r²SCAN predicts that Ni8AgAu [P2/m] has a volume of the unit cell of 121.2 Å³ and a number of atoms in the cell of 10.
r2SCAN+D3(BJ) predicts that monoclinic Sr2SnO2S2 [C2/m] has a volume of the conventional unit cell (14 atoms) of 274.9 Å³.
HSE06+D3 gives monoclinic GeSi17C18 [Pm] a volume of the unit cell (36 atoms) of 365.0 Å³.
GGA-PBEsol predicts that monoclinic SrSn2NiF8 [P2/m] has a cell volume V (12 atoms) of 199.2 Å³.
r²SCAN predicts that orthorhombic SnO2 [Pbcn] has a volume of the unit cell (Z = 12) of 432.4 Å³.
r²SCAN gives monoclinic In2Al2SbAs3 [Cm] a cell volume V (16 atoms) of 432.7 Å³.
r²SCAN gives cubic CuZr4Te8 [F-43m] a unit cell volume (52 atoms) of 1582 Å³.
r²SCAN gives Th3ScSn3Bi [R3m] a volume of the conventional unit cell (hexagonal axes, 24 atoms) of 759.6 Å³ and a volume per atom of 31.65 Å³.
GGA-PBEsol gives Nb6MnMg [Pm-3] a cell volume (8 atoms) of 133.9 Å³.
r²SCAN predicts that B2CS [I-42d] has a unit cell volume (Z = 4) of 141.1 Å³ and a volume per atom of 8.819 Å³.
MACE-MPA-0 (machine-learned potential) gives NiAs-type ScTe [P6_3/mmc] a cell volume (Z = 2) of 102.4 Å³.
PET-OMat-S (machine-learned potential) gives Sn4TeS3 [Pm-3m] a unit cell volume of 217.6 Å³ and a number of atoms in the cell of 8.